{"compound": "GaBP2", "space_group": "P-4m2", "system": "constrained to the GaBAs2 lattice", "method": "optB88-vdW", "G_VRH [GPa]": 59.88, "Young's modulus (Voigt–Reuss–Hill average) [GPa]": 128.6, "elastic stiffness constant C11 [GPa]": 131.6, "elastic stiffness constant C12 [GPa]": 1.84, "elastic stiffness constant C13 [GPa]": 13.48}
{"compound": "intermetallic Rh2Pt (001)", "space_group": "Pnma", "method": "DFT-r2SCAN", "E_surf [J/m^2]": 2.46}
{"compound": "MgGeP2", "space_group": "I-42d", "method": "DFT-PBEsol", "ΔHf [eV atom⁻¹]": -0.30}
{"compound": "HfV2N", "space_group": "P4/nmm", "system": "on the lattice of HfTa2N", "method": "PBEsol+DMFT", "largest screened d-shell local moment in the paramagnetic phase [μB]": 1.343, "largest instantaneous d-shell magnetic moment [μB]": 2.329, "ratio of the quasiparticle effective mass to the band mass": 2.211}
{"compound": "NaAg2GeF8", "space_group": "P2/m", "method": "r²SCAN+SOC", "orbital moment μL of Ag for b-axis magnetisation [μB]": 0.034, "Ag orbital magnetic moment (spin quantization axis along [102]) [μB]": 0.041}
{"compound": "K3Ce3TiS8", "space_group": "R-3m", "method": "r²SCAN+rVV10", "net magnetic moment μ [μB/atom]": 0.20}
{"compound": "MnFe(BO3)2 (102)", "space_group": "P-1", "system": "O-terminated, with O and MnFeB2O2 beneath", "method": "r²SCAN+U", "E_surf [J/m^2]": 0.78}
{"compound": "intermetallic SrCaPt3Zn", "space_group": "R3m", "system": "under uniaxial strain of +1.5% in the [1-100] direction, other dimensions fixed", "method": "DFT-r2SCAN", "lowest optical phonon frequency at Γ (imaginary shown as negative) [cm⁻¹]": 75.53}
{"compound": "YScCS", "space_group": "R3m", "method": "DFT-r2SCAN", "ΔHf [eV atom⁻¹]": -1.51}
{"compound": "barium copper selenide (BaCuSe2)", "space_group": "P21/c", "method": "HSEsol", "calculated minimum direct band gap [eV]": 2.18, "ρ_calc [g/cm^3]": 6.12, "decomposition energy ΔEd (compound minus competing phases) [meV/atom]": 55}
{"compound": "mercury cadmium telluride (HgCdTe2)", "space_group": "Pmn21", "method": "r²SCAN+rVV10", "elastic constant C11 [GPa]": 60.9, "elastic constant C12 [GPa]": 36.6, "elastic constant C13 [GPa]": 28.9, "elastic constant C22 [GPa]": 60.3, "elastic constant C23 [GPa]": 29.0, "elastic constant C33 [GPa]": 73.2}
{"compound": "glassy (Al0.61B0.39)2O3", "method": "r²SCAN+rVV10", "remark": "a learned potential made the glass", "amorphous limit of thermal conductivity (Cahill–Pohl) at 300 K [W m⁻¹ K⁻¹]": 1.3, "Cahill-Pohl lower limit to the thermal conductivity at high T [W m⁻¹ K⁻¹]": 1.6, "longitudinal wave velocity [km/s]": 6.90, "transverse speed of sound [km/s]": 3.86}
{"compound": "barium silver fluoride (Ba4AgF10)", "space_group": "R-3m", "method": "DFT-r2SCAN", "dE_g/dP [meV/GPa]": -23.2, "calculated derivative of the band gap with respect to ln V [eV]": 1.41, "calculated aV (lowest direct gap) [eV]": 1.13, "logarithmic volume derivative of the magnetic moment": 0.02, "incompressibility K [GPa]": 61.1}
{"compound": "erbium copper sulfide (Er4CuS3)", "space_group": "Pm-3m", "method": "DFT-r2SCAN", "remark": "4f moments left out", "net magnetic moment μ [μB/atom]": 0.00}
{"compound": "gadolinium nickel silicide (Gd3Ni6Si2)", "space_group": "Im-3m", "method": "DFT-r2SCAN", "B0 [GPa]": 122}
{"compound": "lithium actinium magnesium selenide (LiAcMgSe3)", "space_group": "P21/m", "method": "DFT-r2SCAN", "density of states effective mass for electrons [m_e]": 1.2, "effective density of states in the conduction band at 300 K [cm^-3]": 3.3e+19, "CB1–CB2 separation [eV]": 0.17, "effective mass of holes [m_e]": 0.93, "valence-band density-of-states effective mass [m_e]": 1.7, "effective density of states in the valence band at 300 K [cm^-3]": 5.4e+19}